Br2 H1 Lu1 (P6₃/mmc) | PET-OMAD-S+D3(BJ) (machine-learned potential) | unit cell volume 154.0 Å³ | number of atoms in the cell 8 | volume per atom 19.25 Å³
strontium bismuth oxide SrBi₂O₆ (P-31m) | LAK | unit cell volume 147.2 Å³ | number of formula units Z 1
CdZnSe2 (R3m) | PET-OMat-S (machine-learned potential) | unit cell volume (hexagonal axes) 320.3 Å³ | number of formula units Z 3
Se1 Te1 Zr1 (P3m1) | rev-vdW-DF2 | unit cell volume (9 atoms) 246.9 Å³
Al2 Bi2 Ga3 P3 (R3m) | MACE-MPA-0 (machine-learned potential) | unit cell volume (hexagonal axes, 30 atoms) 764.7 Å³ | volume per atom 25.49 Å³
CuGa2AsS2 (I-4m2) | PET-MAD-S 1.6 (machine-learned potential) | unit cell volume 241.2 Å³ | number of atoms in the cell 12
Mo-Mn-Al compound MoMnAl (I4mm) | r2SCAN | unit cell volume (Z = 2) 80.10 Å³
C4 Ge1 Si5 (R3m) | PBE | unit cell volume (hexagonal axes, 30 atoms) 367.1 Å³
TaAg5 (C2/m) | SOGGA | unit cell volume (12 atoms) 197.6 Å³
Zr-Ni-Zn compound Zr₅NiZn₄ (P4/mmm) | r2SCAN | unit cell volume (Z = 1) 179.3 Å³ | volume per atom 17.93 Å³
Ba2Ta5Nb3O12 (Fmmm) | SevenNet-l3i5 (machine-learned potential) | unit cell volume (88 atoms) 1189 Å³
C2 Si1 Ti1 (P6₃mc) | MACE-MPA-0 (machine-learned potential) | unit cell volume 92.54 Å³ | number of atoms in the cell 8 | volume per atom 11.57 Å³
Ba3 O5 Te1 Yb2 (P4/mmm) | r2SCAN | unit cell volume (11 atoms) 225.8 Å³ | volume per atom 20.53 Å³
lithium manganese indium oxide Li₃Mn₂In₃O₈ (C222) | r²SCAN+U | unit cell volume (Z = 2) 348.8 Å³ | volume per atom 10.90 Å³
Co-Ni-Al compound Co₂Ni₅Al (P4/mmm) | r2SCAN | unit cell volume (8 atoms) 86.56 Å³ | volume per atom 10.82 Å³
nickel selenite (Pnma) | r²SCAN+U | unit cell volume 220.6 Å³ | number of atoms in the cell 20 | volume per atom 11.03 Å³